Calculated properties

- (001) orthorhombic Cu1 S3 Ta1 surface (Pnma, orthorhombic), terminated by 2 S over Ta, from the bulk band edges: hybrid DFT (HSE06) valence band maximum below the vacuum level 6.20 eV
- (110) tetragonal Al1 Ga1 Te4 Zn1 surface (I-4, tetragonal), terminated by a half-occupied layer of GaTe2 over Te, from the bulk band edges: hybrid DFT (HSE06) valence band maximum below the vacuum level 6.07 eV
- (100) cubic Au3 Bi4 Nd3 surface (I-43d, cubic), terminated by 2 Bi over Nd2Au2, from the bulk band edges: hybrid DFT (HSE06) (remark: 4f levels left out) valence band maximum below the vacuum level 4.52 eV
- CsScUSe5 (Cmcm), (010) surface, ending in 2 Se over Cs, from the bulk band edges: r2SCAN+rVV10 valence band maximum below the vacuum level 4.38 eV